DFT results

| formula | symmetry | functional | remark | result |
|---|---|---|---|---|
| Zn₂C₂P₃N | Cc | hybrid DFT (HSE06) | - | cell volume V 675.9 Å³; number of atoms in the cell 32 |
| ZnHgSe₂ | P3m1 | SevenNet-0 (machine-learned potential) | - | unit cell volume 108.7 Å³; number of formula units Z 1 |
| Ga₂Zn₉Sr₃ | Immm | DFT (r2SCAN) | - | unit cell volume (28 atoms) 561.7 Å³ |
| Sc₄YN₅ | R-3m | MACE-MPA-0+D3(BJ) (machine-learned potential) | - | unit cell volume (hexagonal axes, 30 atoms) 355.9 Å³; volume per atom 11.86 Å³ |
| w-BN | P63mc | DFT-PBE | - | unit-cell volume (4 atoms) 23.85 Å³ |
| Zr₂Au₂Cs₂PN₃ | Fmm2 | PET-OMAD-S (machine-learned potential) | - | cell volume V 1045 Å³; number of atoms in the cell 40; volume per atom 26.12 Å³ |
| NbTaCd₂O₇ | Cm | DFT (r2SCAN) | - | unit cell volume 341.8 Å³; number of formula units Z 2 |
| Pt₂Os | P-3m1 | optB86b-vdW | - | unit cell volume (Z = 1) 44.76 Å³ |
| barium zincate | Pnma | DFT (r2SCAN) | - | unit-cell volume 253.6 Å³; number of atoms in the cell 16 |
| Sn₂ZnNi₉ | P4/mmm | hybrid DFT (HSE06) | doubtful | cell volume V 148.5 Å³; number of atoms in the cell 12 |
| ordered In₀.₅Sc₀.₅N | P-3m1 | rev-vdW-DF2 | - | unit-cell volume (8 atoms) 113.4 Å³ |
| Cr₄P₃ | Cmcm | DFT (r2SCAN) | - | cell volume V 762.7 Å³; number of formula units Z 8 |